At the r2SCAN+rVV10 level, Ba₂BrP₇ in P2₁/m, no. 11 shows a mean Bader basin volume (Ba) of 27.2 Å³, a mean Bader basin volume (P) of 23.7 Å³ and a mean Bader basin volume (Br) of 36.0 Å³.
At the r2SCAN+rVV10 level, C₁₀H₁₆N₄O₉Pb in P1̄, no. 2 shows a mean Bader basin volume (N) of 13.0 Å³, a mean Bader basin volume (H) of 3.3 Å³, a mean Bader basin volume (Pb) of 21.0 Å³, a mean Bader basin volume (C) of 8.7 Å³ and a mean Bader basin volume (O) of 17.6 Å³.
At the r2SCAN+U level, Mn5Cr4O12 in P-1 shows a mean Bader basin volume (Mn) of 10.3 Å³, a mean Bader basin volume (Cr) of 7.7 Å³ and a mean Bader basin volume (O) of 12.2 Å³.
According to r2SCAN+rVV10, Cs₂Nd₂S₆U in C2/m, no. 12 has a mean Bader basin volume (Cs) of 38.1 Å³, a mean Bader basin volume (Nd) of 19.3 Å³, a mean Bader basin volume (U) of 19.8 Å³ and a mean Bader basin volume (S) of 34.4 Å³.
According to DFT (r2SCAN), aluminum(III) oxide in P1, no. 1 has a mean Bader basin volume (Al) of 3.4 Å³ and a mean Bader basin volume (O) of 13.8 Å³.
At the r2SCAN+rVV10 level, Ba₂LaTe₃ in P3̄m1, no. 164 shows a mean Bader basin volume (Ba) of 29.3 Å³, a mean Bader basin volume (La) of 25.7 Å³ and a mean Bader basin volume (Te) of 50.6 Å³.
According to r2SCAN+rVV10, C₁₉H₆F₆O₆ in P2₁, no. 4 has a mean Bader basin volume (C) of 8.2 Å³, a mean Bader basin volume (H) of 5.9 Å³, a mean Bader basin volume (O) of 18.3 Å³ and a mean Bader basin volume (F) of 14.0 Å³.
According to DFT (r2SCAN), Y4ZnSb in F-43m has a mean Bader basin volume (Y) of 21.8 Å³, a mean Bader basin volume (Zn) of 35.9 Å³ and a mean Bader basin volume (Sb) of 40.7 Å³.
According to DFT (r2SCAN), Ga₂GePt₈ in C2/m, no. 12 has a mean Bader basin volume (Pt) of 17.7 Å³, a mean Bader basin volume (Ga) of 9.8 Å³ and a mean Bader basin volume (Ge) of 10.3 Å³.
According to DFT (r2SCAN), Ca2Ni4IrSb3 in P-4m2 has a mean Bader basin volume (Ca) of 13.5 Å³, a mean Bader basin volume (Ni) of 15.2 Å³, a mean Bader basin volume (Ir) of 23.3 Å³ and a mean Bader basin volume (Sb) of 24.6 Å³.
According to r2SCAN+rVV10, C₃H₉Cl₂N₅ in P1̄, no. 2 has a mean Bader basin volume (C) of 8.2 Å³, a mean Bader basin volume (H) of 3.2 Å³, a mean Bader basin volume (N) of 13.8 Å³ and a mean Bader basin volume (Cl) of 34.4 Å³.
According to DFT (r2SCAN), Hg₃Li₅ in Cmmm, no. 65 has a mean Bader basin volume (Li) of 3.8 Å³ and a mean Bader basin volume (Hg) of 40.2 Å³.